compound  space group  functional  result
B2CoN2RhY2  No. 115  r2SCAN+SOC  orbital moments (spins along c, Rh) 0.002 μB; orbital moments (spins along a, Co) 0.013 μB; orbital moments (spins along a, Rh) 0.002 μB
Hf3VZn8  R3m  r2SCAN+SOC  orbital moments (spins along a, V) -0.071 μB
At2V  No. 164  r2SCAN+SOC  orbital moments (spins along [0.50 1 −0.72], V) 0.101 μB; orbital moments (spins along a, V) 0.099 μB
Ni2RhSc  No. 123  r2SCAN+SOC  orbital moments (spins along c, Ni) 0.037 μB; orbital moments (spins along a, Ni) 0.032 μB